DFT results

Within MACE-MPA-0 (machine-learned potential), the Sc-Co-Ga compound ScCo2Ga4 (No. 166) is found to have a cell volume V (hexagonal axes) of 313.1 Å³, a number of atoms in the cell of 21 and a volume per atom of 14.91 Å³.
Ag2SO3 (No. 14) was studied in PBEsol, where its cell volume (24 atoms) equals 343.2 Å³ and its volume per atom equals 14.30 Å³.
Sc2AuGa3 (P3m1) was studied in r2SCAN, where its conventional cell volume (Z = 1) equals 110.3 Å³.
Within r2SCAN, yttrium magnesium rhodium silicide (YMg32Rh31Si32) (No. 8) is found to have a unit-cell volume (192 atoms) of 2980 Å³ and a volume per atom of 15.52 Å³.
the Ba-Mg-Cu compound BaMgCu2 (No. 166) was studied in SOGGA, where its unit cell volume (hexagonal axes) equals 283.9 Å³, its number of formula units Z equals 3 and its volume per atom equals 23.66 Å³.
Within r2SCAN+rVV10, HfZrSi2SeS (P4mm) is found to have a unit cell volume (6 atoms) of 105.8 Å³ and a volume per atom of 17.64 Å³.
Within r2SCAN, strontium platinum gallium silicide (Sr2Pt4GaSi3) (No. 115) is found to have a unit-cell volume (Z = 1) of 186.3 Å³ and a volume per atom of 18.63 Å³.
Li2RbPS4 (I-42m) was studied in PBEsol, where its cell volume V equals 349.6 Å³, its number of formula units Z equals 2 and its volume per atom equals 21.85 Å³.
barium zinc silicide (BaZn2Si) (No. 63) was studied in r2SCAN, where its unit-cell volume (Z = 4) equals 366.5 Å³ and its volume per atom equals 22.91 Å³.
Within PET-OMat-S (machine-learned potential), Li2BaSiSSe3 (Cm) is found to have a unit-cell volume of 398.9 Å³ and a number of formula units Z of 2.
open-framework Si (Si24) was studied in EDIP (force field), where its unit-cell volume (24 atoms) equals 536.0 Å³.
Within MS-B86bl, InGa2Al2P5 (I-4m2) is found to have a unit cell volume (20 atoms) of 436.2 Å³.
Within r2SCAN, NbSnSb (Fmmm) is found to have a volume of the conventional unit cell of 530.9 Å³, a number of atoms in the cell of 24 and a volume per atom of 22.12 Å³.
Within PBE, Sr2Sc2B4O11 (No. 2) is found to have a unit cell volume of 227.0 Å³ and a number of atoms in the cell of 19.
Within r2SCAN+U+rVV10, SrV2F12 (P21) is found to have a volume of the conventional unit cell of 413.7 Å³, a number of atoms in the cell of 30 and a volume per atom of 13.79 Å³.
Within PET-MAD-S 1.6 (machine-learned potential), WTiZrSnS8 (No. 2) is found to have a unit cell volume of 263.9 Å³ and a number of atoms in the cell of 12.